Simulation summary

When SrGa₂Al (#62) is calculated with TM (remark: doubtful: it includes the strain energy of another functional's geometry), the E_form is -0.41 eV per atom.
We ran r2SCAN on SrY₄Mg₅ (#123) and found that its second-order elastic constant C11 is 52.3 GPa, its second-order elastic constant C12 is 31.4 GPa, its second-order elastic constant C13 is 29.8 GPa, its second-order elastic constant C33 is 52.4 GPa, its second-order elastic constant C44 is 35.5 GPa and its second-order elastic constant C66 is 40.9 GPa.
When BaWTeO5F2 (P21/c) is calculated with r2SCAN, the square root of the per-axis mean-square displacement (MSD) of Ba at 298 K is 0.121 Å, the square root of the per-axis mean-square displacement (MSD) of W at 298 K is 0.093 Å, the square root of the per-axis mean-square displacement (MSD) of Te at 298 K is 0.093 Å, the square root of the per-axis mean-square displacement (MSD) of O at 298 K is 0.121 Å and the square root of the per-axis mean-square displacement (MSD) of F at 298 K is 0.131 Å.
When a tantalum self-interstitial (Taᵢ) in lithium tantalate (#62) (optimal growth conditions for forming the defect) is calculated with r²SCAN with HSE06 band edges (remark: From another starting structure this defect rearranged the whole cell, so a lower form exists, its energies are upper limits, and its levels may be wrong), the E_f(q = +2, EF = E_VBM) is -3.79 eV and the E_f(q = +1, EF = E_VBM) is -0.36 eV.